Calculated properties

With r2SCAN+U, we obtain for NaFe$_{2}$F$_{6}$ [P1] a cell volume (9 atoms) of 118.3 Å³ and a volume per atom of 13.14 Å³.